Computed values

Crystal & Functional & Remark & Result \\
\hline
amorphous HfO2 covered by BaGa & r2SCAN & a learned potential made the glass & vacuum work function of the electrode cleaved from the insulator 2.31 eV; work of separation with slabs frozen at the interface geometry 2.20 J m⁻² \\
crystalline Nb3MoC4 on amorphous HfO2 with 4.5 O/nm² between them & r2SCAN & a learned potential made the glass & vacuum work function of the electrode cleaved from the insulator 5.138 eV \\
amorphous ZrO2 covered by crystalline Os, with 4.5 interfacial O atoms per nm² & r2SCAN & a learned potential made the glass & vacuum work function of the electrode cleaved from the insulator 5.940 eV; work of separation with slabs frozen at the interface geometry 1.855 J m⁻² \\
crystalline WZrC2 on amorphous ZrO2 with 7 O/nm² between them & r2SCAN & a learned potential made the glass & vacuum work function of the electrode cleaved from the insulator 5.251 eV \\
amorphous HfO2 covered by crystalline W3Pb & r2SCAN & a learned potential made the glass & vacuum work function of the electrode cleaved from the insulator 4.046 eV; work of separation with slabs frozen at the interface geometry 1.619 J m⁻² \\
amorphous HfSiO4 covered by AgMo & r2SCAN & a learned potential made the glass & vacuum work function of the electrode cleaved from the insulator 3.97 eV; work of separation with slabs frozen at the interface geometry 0.422 J m⁻² \\
crystalline Cr on amorphous Al2O3 with 4.5 O/nm² between them & r2SCAN & a learned potential made the glass & vacuum work function of the electrode cleaved from the insulator 5.142 eV; work of separation with slabs frozen at the interface geometry 2.144 J m⁻² \\
amorphous ZrO2 covered by crystalline MoTaC2, with 4.5 interfacial O atoms per nm² & r2SCAN & a learned potential made the glass & vacuum work function of the electrode cleaved from the insulator 5.321 eV \\
amorphous HfO2 covered by Ru3Ti & r2SCAN & a learned potential made the glass & vacuum work function of the electrode cleaved from the insulator 4.013 eV; work of separation with slabs frozen at the interface geometry 2.722 J m⁻² \\
amorphous Al2O3 covered by Ba3Pt & r2SCAN & a learned potential made the glass & vacuum work function of the electrode cleaved from the insulator 2.27 eV \\
amorphous HfO2 covered by Hf3Rh & r2SCAN & a learned potential made the glass & vacuum work function of the electrode cleaved from the insulator 3.56 eV; work of separation with slabs frozen at the interface geometry 3.80 J m⁻² \\
crystalline Zr3Mg on amorphous Al2O3 & r2SCAN & a learned potential made the glass & vacuum work function of the electrode cleaved from the insulator 3.854 eV; work of separation with slabs frozen at the interface geometry 3.407 J m⁻² \\
CuTi on amorphous HfO2 & r2SCAN & a learned potential made the glass & vacuum work function of the electrode cleaved from the insulator 3.559 eV; work of separation with slabs frozen at the interface geometry 3.405 J m⁻² \\
amorphous HfSiO4 covered by CdY & r2SCAN & a learned potential made the glass & vacuum work function of the electrode cleaved from the insulator 2.90 eV; work of separation with slabs frozen at the interface geometry 2.27 J m⁻² \\
amorphous HfO2 covered by Ti3Ir & r2SCAN & a learned potential made the glass & vacuum work function of the electrode cleaved from the insulator 3.526 eV; work of separation with slabs frozen at the interface geometry 3.642 J m⁻² \\
crystalline Nb on amorphous ZrO2 & r2SCAN & a learned potential made the glass & vacuum work function of the electrode cleaved from the insulator 3.688 eV; work of separation with slabs frozen at the interface geometry 3.331 J m⁻² \\